DFT results

formula & space group & theory & result \\
\hline
Rb2NbCl4F2 & C2/m, monoclinic & r2SCAN+rVV10 & Néel temperature TN 7.7 K; mean-field transition temperature TMF 14 K; asymptotic Curie temperature -14 K; energy span of the magnon dispersion 7.4 meV; maximum magnon velocity v_max 5.6 km s⁻¹; min. magnon speed 0.59 km s⁻¹ \\
Y3TaO7 (010) (C2221)/cadmium diphosphide (100) (Pna21) heterojunction & - & r2SCAN+rVV10 with HSE06 band edges & valence band offset of Y3TaO7 with respect to CdP2 -2.06 eV; conduction band offset of Y3TaO7 with respect to CdP2 0.89 eV \\